Simulation summary

Calculations on C10H22 in P-1 with HSE06+D3 yield a unit-cell volume (32 atoms) of 237.9 Å³.
Calculations on Ga2Al4P3Sb3 in P-4m2 with r²SCAN+D4 yield a volume of the conventional unit cell (Z = 1) of 291.5 Å³ and a volume per atom of 24.29 Å³.
With revTPSS, we obtain for cobalt boride (Co₂B) in I4/mcm a cell volume (12 atoms) of 101.2 Å³.
Calculations on ScVO₂Cl₂ in Pmm2 with r²SCAN+U+rVV10 yield a volume of the unit cell (Z = 1) of 104.5 Å³.
Calculations on zinc gallium lead antimonide (ZnGaPbSb₃) in Imm2 with r²SCAN+rVV10 yield a cell volume of 374.5 Å³ and a number of atoms in the cell of 12.
With r2SCAN, we obtain for CrCoAs2 in Pmn21 a unit cell volume of 120.9 Å³ and a number of formula units Z of 2.
Calculations on Pt4ZnGa2Ge in P1 with r2SCAN yield a cell volume V (8 atoms) of 119.2 Å³ and a volume per atom of 14.90 Å³.
With PBEsol, we obtain for Mn3CoRuGe3 in P6322 a cell volume of 212.6 Å³, a number of atoms in the cell of 16 and a volume per atom of 13.29 Å³.
Calculations on intermetallic ScAg₂ in I4/mmm with PET-OMAD-S (machine-learned potential) yield a cell volume V (Z = 2) of 107.9 Å³.
With r2SCAN, we obtain for La₂Zr₂O₇ pyrochlore a volume of the unit cell of 1265 Å³, a number of atoms in the cell of 88 and a volume per atom of 14.37 Å³.
Calculations on CsScSeTe in R3m with r2SCAN yield a unit cell volume (hexagonal axes) of 392.8 Å³ and a number of atoms in the cell of 12.
Calculations on magnesium cadmium oxide (Mg₂CdO₃) in P-3m1 with SevenNet-0+D3(BJ) (machine-learned potential) yield a unit cell volume of 63.92 Å³ and a number of formula units Z of 1.
Calculations on Ti4C2GeSn in P-6m2 with PBEsol yield a unit cell volume of 110.2 Å³, a number of formula units Z of 1 and a volume per atom of 13.77 Å³.
Calculations on ordered Cd₀.₇₅Zn₀.₂₅O in P-43m with MACE-MPA-0 (machine-learned potential) yield a conventional cell volume (8 atoms) of 125.6 Å³.
With LDA, we obtain for 15R-ZnS in R3m a cell volume V (hexagonal axes, 30 atoms) of 561.4 Å³.
Calculations on Cu2Mn2O7 in C2/c with r²SCAN+U yield a unit-cell volume (Z = 4) of 546.0 Å³ and a volume per atom of 12.41 Å³.
Calculations on Bi2S2BrI in Pmm2 with SevenNet-l3i5+D3(BJ) (machine-learned potential) yield a unit-cell volume of 197.3 Å³, a number of formula units Z of 1 and a volume per atom of 32.88 Å³.
Calculations on Hg4Te3S in P-43m with PET-OMat-S+D3(BJ) (machine-learned potential) yield a conventional cell volume (8 atoms) of 261.9 Å³.
With PBE, we obtain for Sr₂NI in R-3m a volume of the unit cell (hexagonal axes, Z = 3) of 330.4 Å³.
With OFR2, we obtain for intermetallic TiAu₂ in I4/mmm a volume of the conventional unit cell of 99.42 Å³ and a number of formula units Z of 2.
Calculations on ZrTiNSe in P-6m2 with MACE-MPA-0 (machine-learned potential) yield a unit cell volume (Z = 2) of 117.7 Å³ and a volume per atom of 14.71 Å³.
Calculations on cesium sodium gold oxide (Cs₂NaAuO) in P4/mmm with MACE-MPA-0 (machine-learned potential) yield a conventional cell volume (5 atoms) of 164.4 Å³ and a volume per atom of 32.88 Å³.
Calculations on hafnium tin oxide (HfSn₃O₈) in Cmmm with PET-OMAD-S+D3(BJ) (machine-learned potential) yield a unit-cell volume of 290.1 Å³ and a number of atoms in the cell of 24.
With LDA, we obtain for Nb5SiC6 in P31m a conventional cell volume (12 atoms) of 148.0 Å³ and a volume per atom of 12.33 Å³.
With PBEsol, we obtain for PdAg2Zn2 in R-3m a unit-cell volume (hexagonal axes) of 223.9 Å³ and a number of formula units Z of 3.
With PBEsol, we obtain for KEuHfMoO₆ in F-43m a volume of the unit cell (Z = 4) of 513.8 Å³.
With PET-OMat-S (machine-learned potential), we obtain for perovskite-type Mn₄C in Pm-3m a unit cell volume (Z = 1) of 53.88 Å³ and a volume per atom of 10.78 Å³.
With PBEsol, we obtain for fluorite CdF₂ a volume of the conventional unit cell of 157.1 Å³ and a number of formula units Z of 4.
Calculations on thallium gallium selenide (TlGaSe₂) in I4/mcm with MS0 yield a unit cell volume of 432.4 Å³ and a number of formula units Z of 4.
With r²SCAN+U, we obtain for Cr₄Sb₃AsO₁₆ in Pmm2 a unit-cell volume of 252.5 Å³, a number of formula units Z of 1 and a volume per atom of 10.52 Å³.
Calculations on SrCo₂GeO₆ in P6₃/m with r2SCAN yield a unit-cell volume of 243.6 Å³, a number of formula units Z of 2 and a volume per atom of 12.18 Å³.
Calculations on copper aluminum selenide (CuAlSe₂) in P4₂/m with PBEsol yield a cell volume (Z = 2) of 197.9 Å³.